* Ra₃(AsO₄)₂ [P-3m1, #164]: r²SCAN total spin moment 0.00 μB per formula unit
* Mn₂ZnGaGe₂ [Cmcm, #63]: r²SCAN (remark: another spin order may be lower) total spin moment 4.88 μB per formula unit